Calculated properties

Q: What does DFT-r2SCAN give for La2Ni4CuSi3 (space group P-4m2)?
A: The E<sub>form</sub> is -0.65 eV atom⁻¹.

Task: estimate the DFT-PBEsol result for La6In2O (space group Fm-3m).
Answer: E<sub>form</sub> -0.87 eV atom⁻¹

Task: estimate the DFT-r2SCAN result for Ba<sub>3</sub>Y<sub>2</sub>P<sub>4</sub> (space group #139).
Answer: E<sub>form</sub> -1.32 eV atom⁻¹

Task: estimate the DFT-r2SCAN result for Mg<sub>4</sub>La<sub>6</sub>GaSn (space group #65) (1 + 1 superlattice).
Answer: E<sub>form</sub> -0.35 eV atom⁻¹